compound, space group, case, theory, result
LaYPd2As2, P-3m1, "(10-12) surface, ending in As over Pd", r²SCAN, work function 3.3 eV
TiOF2, "C222_1, orthorhombic", -, r2SCAN+rVV10 and r2SCAN, largest shear thickness coupling k2 3.5 %; largest clamped film e31f 0.65 C/m²; largest harvesting figure 6.0 GPa